Computed values

We ran r2SCAN on La4MnOSe6 (P6_3mc) (absolute temperature 300 K) and found that its median phonon mean free path for heat conduction is 6.4 nm, its median group speed of heat-conducting phonon modes is 1.5 km s⁻¹ and its median lifetime of heat-carrying phonons is 4.0 ps.